{"compound": "Zr₄O₅N₂", "space_group": "I4cm", "system": "at 600 kelvin", "method": "r²SCAN", "lattice thermal conductivity κ_L in the a direction [W m⁻¹ K⁻¹]": 3.7, "κ_L along b [W m⁻¹ K⁻¹]": 3.7, "lattice thermal conductivity along [001] [W m⁻¹ K⁻¹]": 4.0}
{"compound": "Ba₂Bi₂S₅", "space_group": "C2/m", "system": "at 300 kelvin", "method": "r2SCAN+rVV10", "phonon thermal conductivity (κ_ph) [W m⁻¹ K⁻¹]": 1.2, "isotopically pure lattice thermal conductivity [W m⁻¹ K⁻¹]": 1.2, "lattice thermal conductivity at a crystallite size of 100 nm [W m⁻¹ K⁻¹]": 0.97, "lattice contribution to the thermal diffusivity [mm²/s]": 0.89, "constant-volume heat capacity [MJ/(m³ K)]": 1.33, "heat-capacity-weighted anharmonic phonon linewidth as a percentage of frequency": 6.8}
{"compound": "YAB (YAB)", "system": "at 300 kelvin", "method": "r²SCAN", "phonon thermal conductivity (κ_ph) [W m⁻¹ K⁻¹]": 10, "isotopically pure lattice thermal conductivity [W m⁻¹ K⁻¹]": 10, "lattice thermal conductivity at a crystallite size of 100 nm [W m⁻¹ K⁻¹]": 7.6, "lattice contribution to the thermal diffusivity [mm²/s]": 3.9, "constant-volume heat capacity [MJ/(m³ K)]": 2.69, "heat-capacity-weighted anharmonic phonon linewidth as a percentage of frequency": 1.0, "experimental value": "thermal conductivity = 11.891 W/(m K) (single crystal, along a)"}
{"compound": "Ba₃HfF₁₀", "space_group": "Cmcm", "system": "at 300 kelvin", "method": "r²SCAN", "lattice thermal conductivity κ_L in the a direction [W m⁻¹ K⁻¹]": 0.90, "κ_L along b [W m⁻¹ K⁻¹]": 0.69, "lattice thermal conductivity along [001] [W m⁻¹ K⁻¹]": 1.2}
{"compound": "CaMg₂MnSe₄", "space_group": "I4/mmm", "system": "at 300 kelvin", "method": "r²SCAN", "phonon thermal conductivity (κ_ph) [W m⁻¹ K⁻¹]": 2.6, "isotopically pure lattice thermal conductivity [W m⁻¹ K⁻¹]": 2.7, "lattice thermal conductivity at a crystallite size of 100 nm [W m⁻¹ K⁻¹]": 1.8, "lattice contribution to the thermal diffusivity [mm²/s]": 1.5, "constant-volume heat capacity [MJ/(m³ K)]": 1.80, "heat-capacity-weighted anharmonic phonon linewidth as a percentage of frequency": 6.4}
{"compound": "Sr₄GeN₄", "space_group": "P2₁/c", "system": "at 600 kelvin", "method": "r²SCAN", "phonon thermal conductivity (κ_ph) [W m⁻¹ K⁻¹]": 1.2, "isotopically pure lattice thermal conductivity [W m⁻¹ K⁻¹]": 1.2, "lattice thermal conductivity at a crystallite size of 100 nm [W m⁻¹ K⁻¹]": 1.1, "lattice contribution to the thermal diffusivity [mm²/s]": 0.55, "constant-volume heat capacity [MJ/(m³ K)]": 2.16, "heat-capacity-weighted anharmonic phonon linewidth as a percentage of frequency": 6.1}
{"compound": "Ba4Mn3ScO12", "space_group": "R-3m", "system": "at 600 K", "method": "r2SCAN+U", "phonon thermal conductivity (κ_ph) [W m⁻¹ K⁻¹]": 2.2, "isotopically pure lattice thermal conductivity [W m⁻¹ K⁻¹]": 2.2, "lattice thermal conductivity at a crystallite size of 100 nm [W m⁻¹ K⁻¹]": 1.8, "lattice contribution to the thermal diffusivity [mm²/s]": 0.74, "constant-volume heat capacity [MJ/(m³ K)]": 2.94, "heat-capacity-weighted anharmonic phonon linewidth as a percentage of frequency": 3.8}
{"compound": "Hf₂N₂Se", "space_group": "P6₃/mmc", "system": "at 600 kelvin", "method": "r²SCAN", "phonon thermal conductivity (κ_ph) [W m⁻¹ K⁻¹]": 7.9, "isotopically pure lattice thermal conductivity [W m⁻¹ K⁻¹]": 8.1, "lattice thermal conductivity at a crystallite size of 100 nm [W m⁻¹ K⁻¹]": 6.1, "lattice contribution to the thermal diffusivity [mm²/s]": 3.1, "constant-volume heat capacity [MJ/(m³ K)]": 2.60, "heat-capacity-weighted anharmonic phonon linewidth as a percentage of frequency": 1.5}
{"compound": "ditantalum silicide (Ta₂Si)", "space_group": "I4/mcm", "system": "at 600 kelvin", "method": "r²SCAN", "remark": "metallic, and in good metals electrons carry most of the heat; by r2SCAN, their part is 21 W/(m K) at 300 K; the lattice part leaves out scattering by electrons, so may be too high", "phonon thermal conductivity (κ_ph) [W m⁻¹ K⁻¹]": 20, "isotopically pure lattice thermal conductivity [W m⁻¹ K⁻¹]": 20, "lattice thermal conductivity at a crystallite size of 100 nm [W m⁻¹ K⁻¹]": 12, "lattice contribution to the thermal diffusivity [mm²/s]": 7.9, "constant-volume heat capacity [MJ/(m³ K)]": 2.51, "heat-capacity-weighted anharmonic phonon linewidth as a percentage of frequency": 0.46}
{"compound": "AgCrSnSe₂S₂", "space_group": "Imm2", "system": "at 300 kelvin", "method": "r²SCAN", "phonon thermal conductivity (κ_ph) [W m⁻¹ K⁻¹]": 2.5, "isotopically pure lattice thermal conductivity [W m⁻¹ K⁻¹]": 2.5, "lattice thermal conductivity at a crystallite size of 100 nm [W m⁻¹ K⁻¹]": 1.5, "lattice contribution to the thermal diffusivity [mm²/s]": 1.5, "constant-volume heat capacity [MJ/(m³ K)]": 1.73, "heat-capacity-weighted anharmonic phonon linewidth as a percentage of frequency": 1.9}
{"compound": "Er(OH)₂Cl", "space_group": "P2₁/m", "system": "at 300 kelvin", "method": "r2SCAN+rVV10", "phonon thermal conductivity (κ_ph) [W m⁻¹ K⁻¹]": 5.4, "isotopically pure lattice thermal conductivity [W m⁻¹ K⁻¹]": 5.4, "lattice thermal conductivity at a crystallite size of 100 nm [W m⁻¹ K⁻¹]": 3.8, "lattice contribution to the thermal diffusivity [mm²/s]": 2.2, "constant-volume heat capacity [MJ/(m³ K)]": 2.41}
{"compound": "RhAsS", "space_group": "P2₁3", "system": "at 300 kelvin", "method": "r²SCAN", "phonon thermal conductivity (κ_ph) [W m⁻¹ K⁻¹]": 29, "isotopically pure lattice thermal conductivity [W m⁻¹ K⁻¹]": 29, "lattice thermal conductivity at a crystallite size of 100 nm [W m⁻¹ K⁻¹]": 13, "lattice contribution to the thermal diffusivity [mm²/s]": 13, "constant-volume heat capacity [MJ/(m³ K)]": 2.24, "heat-capacity-weighted anharmonic phonon linewidth as a percentage of frequency": 0.26}